{"formula": "LaNdAsTe", "sg": "P21/m", "xc": "DFT-PBE", "mean atomic volume [Å^3/atom]": 30.8}
{"formula": "IrCu3H6", "sg": "P-31c", "xc": "DFT (r2SCAN)", "theoretical band gap [eV]": 0.00}
{"formula": "SrPt", "sg": "Cmcm", "xc": "r²SCAN+rVV10", "ρ_calc [g/cc]": 9.06, "decomposition energy ΔE_d (compound minus competing phases) [meV/atom]": 24, "E_coh [eV per atom]": 4.86, "electronic density of states at the Fermi level N(E_F) [per eV per atom]": 0.14}
{"formula": "1T-PtSe2", "sg": "P-3m1", "case": "freestanding sheet, number of layers: 2", "xc": "DFT-PBE", "remark": "doubtful: it includes the strain energy of another functional's geometry", "energy of cleavage [J/m^2]": -0.17}